r²SCAN+U predicts that cubic Ba$_{2}$MnTeO$_{6}$ [Fm$\bar{3}$m] has a conventional cell volume of 558.0 Å³, a number of atoms in the cell of 40 and a volume per atom of 13.95 Å³.
DFT-r2SCAN gives tetragonal La$_{2}$Cu$_{4}$AuGa$_{3}$ [P$\bar{4}$m2] a volume of the unit cell of 186.5 Å³ and a number of formula units Z of 1.
DFT (LDA) gives Pb2Bi2Se5 [P-3m1] a conventional cell volume of 247.2 Å³ and a number of atoms in the cell of 9.
DFT-r2SCAN predicts that CsIrS2 [R3m] has a volume of the unit cell (hexagonal axes) of 271.6 Å³, a number of atoms in the cell of 12 and a volume per atom of 22.63 Å³.
PET-MAD-S 1.6 (machine-learned potential) predicts that tetragonal MgCdF$_{4}$ [I4$_{1}$md] has a conventional cell volume of 311.6 Å³ and a number of atoms in the cell of 24.
r²SCAN+D3(BJ) gives Na2CdHfSe2Te2 [Fmm2] a unit cell volume of 1077 Å³ and a number of atoms in the cell of 32.
DFT-r2SCAN gives Ag5Au2 [C2/c] a cell volume (Z = 4) of 486.6 Å³ and a volume per atom of 17.38 Å³.
DFT-r2SCAN gives orthorhombic CaMg$_{2}$Au$_{6}$ [Immm] a unit cell volume (Z = 2) of 360.4 Å³ and a volume per atom of 20.02 Å³.
DFT-r2SCAN gives AsBr3Sr3 [Pm-3m] a unit cell volume (7 atoms) of 244.6 Å³ and a volume per atom of 34.95 Å³.
DFT-r2SCAN predicts that trigonal Ba$_{3}$SrRh$_{2}$O$_{9}$ [P$\bar{3}$m1] has a volume of the unit cell of 219.1 Å³ and a number of atoms in the cell of 15.
DFT-r2SCAN predicts that cubic IrSn$_{2}$ [Fm$\bar{3}$m] has a cell volume of 259.0 Å³ and a number of atoms in the cell of 12.
GFN1-xTB (tight binding) gives monoclinic SnSi$_{5}$C$_{6}$ [Pm] a conventional cell volume (Z = 1) of 138.5 Å³.
MACE-MPA-0 (machine-learned potential) gives VGe2 [Fddd] a unit cell volume of 756.5 Å³ and a number of formula units Z of 16.
PET-OMat-S (machine-learned potential) gives tetragonal VCr$_{5}$Co$_{4}$ [P4/mmm] a volume of the unit cell of 117.4 Å³, a number of formula units Z of 1 and a volume per atom of 11.74 Å³.
rev-vdW-DF2 predicts that trigonal Sn$_{8}$C$_{7}$Ge [P3m1] has a conventional cell volume (Z = 1) of 280.9 Å³ and a volume per atom of 17.56 Å³.
AM05 gives BaSrBi2S5 [Cm] a unit cell volume of 531.7 Å³ and a number of formula units Z of 2.